Simulation summary

SiGe$_3$ (space group R3m, no. 160) was studied in PET-MAD-S 1.6 (machine-learned potential), where its volume of the unit cell (hexagonal axes) equals 531.3 Å³, its number of formula units Z equals 6 and its volume per atom equals 22.14 Å³.
ZrNbSe$_4$ (space group I$\bar{4}$m2, no. 119) was studied in PBEsol, where its unit-cell volume equals 271.9 Å³ and its number of atoms in the cell equals 12.
chalcopyrite MgSiN$_2$ was studied in GAM, where its cell volume equals 170.9 Å³ and its number of atoms in the cell equals 16.
Ca$_2$SbI (space group R3m, no. 160) was studied in rev-vdW-DF2, where its unit-cell volume (hexagonal axes, 12 atoms) equals 417.5 Å³ and its volume per atom equals 34.79 Å³.
Mn$_4$PSbAs$_2$ (space group Cm, no. 8) was studied in PBEsol, where its unit-cell volume equals 445.2 Å³, its number of formula units Z equals 4 and its volume per atom equals 13.91 Å³.
Within r²SCAN+rVV10, AgMnCrO$_5$ (space group C2/c, no. 15) is found to have a cell volume V (32 atoms) of 371.8 Å³.
InGaS$_3$ (space group R$\bar{3}$, no. 148) was studied in PBE, where its cell volume V (hexagonal axes, 30 atoms) equals 620.6 Å³ and its volume per atom equals 20.69 Å³.
B2 FeRh (space group Pm$\bar{3}$m, no. 221) was studied in MACE-MPA-0 (machine-learned potential), where its unit-cell volume equals 27.45 Å³ and its number of formula units Z equals 1.